formula & space group & method & dimensionless Fröhlich coupling strength for electrons & binding energy of the electron polaron [meV] & electron polaron effective mass [m_0] & Fröhlich coupling constant α for holes & E$_{bind}$ of the hole polaron [meV] & mean polar LO phonon energy [meV] \\
\hline
Ca1 Mg2 N4 W1 & Pmn2$_{1}$ & DFT-r2SCAN & 1.72 & 131 & 1.7 & 2.94 & 226 & 74 \\